{"compound": "Ag4NiCo2MnO8", "space_group": "P2/m", "system": "temperature: 300", "method": "Boltzmann equation in r2SCAN+U", "mean relative phonon linewidth at room temperature (BTE, r2SCAN+U) [%]": 0.65, "coherence fraction κ_C/κ_L at room temperature (r2SCAN+U, BTE) [%]": 1.24}